Simulation summary

| Formula | Space group | Theory | Result |
|---|---|---|---|
| Ti3ZnIn2 | P4/mmm | HSE12s | volume 18 Å³ per atom |
| Na2CuHgBr6 | P1 | HSE | computed least direct gap 2.05 eV; computed band gap with spin-orbit coupling 1.97 eV |
| SrCoN3 | Cmcm | r²SCAN | magnetic moment 0.0 μB per atom |
| MgNiGaO4 | Imma | PBEsol+DMFT | largest lasting moment of a d shell in the paramagnet 0.952 μB; largest instantaneous moment of a d shell 1.365 μB; mass enhancement of the quasiparticles 3.959 |